Computed values

compound & symmetry & method & result \\
\hline
LuSi2TaO8 & I-4 & DFT (r2SCAN) & conventional cell volume 234.1 Å³; number of atoms in the cell 24 \\
TiIrSi2 & Pmc21 & MACE-MPA-0 (machine-learned potential) & conventional cell volume 111.7 Å³; number of formula units Z 2; volume per atom 13.96 Å³ \\